Compound; Space group; Case; Functional; Result
BaGaPO; P3m1; at 300 K; r2SCAN meta-GGA; "lattice thermal conductivity within one 100 nm grain (a) 4.1 W/(m K); lattice thermal conductivity within one 100 nm grain (b) 4.1 W/(m K); lattice thermal conductivity within one 100 nm grain (c) 2.1 W/(m K)"
PtHg4; Im-3m, No. 229; -; HSE06 + SOC; "undoped conductivity over relaxation time (300 K) 160 ×10¹⁸ per Ω m s; undoped conductivity over relaxation time (600 K) 160 ×10¹⁸ per Ω m s; undoped conductivity over relaxation time (900 K) 160 ×10¹⁸ per Ω m s"